Calculated properties

| formula | space group | case | functional | r2SCAN Ziman electron-phonon resistivity at 77 K, SOC-corrected where applicable [μΩ cm] |
|---|---|---|---|---|
| ZrSiTe | P4/nmm | - | the Boltzmann equation for a metal (r²SCAN, scaled by Ziman's formula, with PBEsol's spin-orbit correction) | 2.63 |
| WRhPd | Imm2 | spin-orbit: if heavy | the Boltzmann equation for a metal (r²SCAN, scaled by Ziman's formula, with PBEsol's spin-orbit correction) | 2.13 |